Calculations on LaAg3S3 (R-3) with r²SCAN + SOC yield a undoped conductivity over relaxation time (900 K) of 0.00035 ×10¹⁸ per Ω m s.
Calculations on Ba5As2OS (Cmc21, No. 36) with r²SCAN + SOC (remark: The undoped crystal's own electrons and holes change the coefficient by 10 μV/K or more up to 10¹⁸ per cm³ at 900 K, and the second set's often at heavier doping and lower temperature too. Those values hang on the gap, and on giving electrons and holes the same relaxation time. r2SCAN usually makes a gap too narrow. HSE06 gives these bands a gap of 1.12 eV) yield a undoped conductivity over relaxation time (600 K) of 0.0015 ×10¹⁸ per Ω m s and a undoped conductivity over relaxation time (900 K) of 0.036 ×10¹⁸ per Ω m s.